Calculated properties

Formula & Space group & System & Theory & Remark & Result & experiment \\
\hline
monoclinic C6H11Cl3O2 & P21 & - & r²SCAN+rVV10 & - & b-axis hole mass mh,b 11 mₑ; mh* (18° from a) 14 mₑ; effective hole mass along a direction tilted 18° from the normal to the a–b plane 29 mₑ & - \\
orthorhombic Ge2ON2 (010) on rhombohedral GaF3 (01-12) & - & - & r²SCAN+rVV10 & - & work of separation 1.86 J/m2; shortest interatomic distance across the interface 1.79 Å; interface dipole (ID) -2.00 eV & - \\
orthorhombic calcium lanthanum arsenide CaLa4As5 & Immm & - & r²SCAN+rVV10 & - & C11 106 GPa; C12 29.2 GPa; C13 61.9 GPa; C22 140 GPa; C23 30.6 GPa; C33 100 GPa & - \\
hexagonal lanthanum zinc aluminum sulfide La3ZnAlS7 & P63 & - & DFT (r2SCAN) & - & maximum polar-mode LO frequency ωLO 486 cm⁻¹ & - \\
triclinic GdYBi22Cu8O48 & P1 & - & r²SCAN+U & - & shear modulus μ 31 GPa; Young's modulus of elasticity 79 GPa & - \\
Sc5Pd4Ge6 & C2/m & neutral Sc vacancy (13-fold site), 30-atom cell, from the pure elements & DFT (r2SCAN) & - & formation energy E_f 3.5 eV & - \\
HBO2 & P21/c & - & r²SCAN+rVV10 & - & theoretical density 2.17 g/cm3; decomposition energy ΔEd (compound minus competing phases) -9 meV per atom; crystal binding energy relative to isolated atoms 5.62 eV atom⁻¹ & density 2.04 g/cm³ (II, monoclinic) \\
orthorhombic Sr3TeS2 & Immm & Cl at the S position (Cl_{S}), under the most favorable growth conditions for the defect & r²SCAN+rVV10 with HSE06 band edges & - & defect formation energy E^f for a mid-gap Fermi level -1.17 eV & - \\
cubic ordered Sn0.125Ge0.5Si0.375 & P-43m & (1 1 1) surface plane & DFT (r2SCAN) & may be polar & γ_surf 1.2 J/m2 & - \\
monoclinic Lu2C3N6 & C2/m & - & DFT (r2SCAN) & - & frequency of the lowest Γ-point optical mode (negative values denote imaginary frequencies) 85.18 cm⁻¹; direction-averaged lattice contribution to the thermal conductivity at 300 K 9.465 W/m-K; average lattice thermal conductivity of the isotopically pure crystal at 300 K 9.470 W/m-K & - \\
orthorhombic CrAsO4 (chromium arsenate) & Pnma & - & DFT (r2SCAN) & - & ΔHf -1.8 eV atom⁻¹ & CrAsO4 (phase not stated): formation enthalpy -1062.1 kJ/mol (298.15 K) \\
hexagonal Zr (0001) on trigonal Tm2O2S (0001) & - & - & r²SCAN+rVV10 & - & shortest interatomic distance across the interface 2.21 Å; interface dipole (ID) 1.88 eV & - \\
monoclinic Cr(PO4)F & C2/c & - & r²SCAN+U & - & spin splitting between the valence band edges 0.50 eV; energy of the other spin channel's band edge above the conduction band minimum 2.15 eV & - \\
tetragonal Sn3Sb2As & I4/mmm & - & r²SCAN+rVV10 & - & bulk modulus B 64 GPa & - \\
Ca2ZnGe2O7 & P-421m & holes & HSE06 + SOC & - & Seebeck coefficient (1e+18 cm⁻³ doping, 600 K) 780 μV K⁻¹; Seebeck coefficient (1e+19 cm⁻³ doping, 600 K) 581 μV K⁻¹; Seebeck coefficient (1e+20 cm⁻³ doping, 600 K) 383 μV K⁻¹; Seebeck coefficient (1e+21 cm⁻³ doping, 600 K) 186 μV K⁻¹ & - \\
monoclinic intermetallic Ti4Zn5Ga & C2/m & - & DFT (r2SCAN) & - & largest sphere-integrated spin magnetic moment 0.82 μB & - \\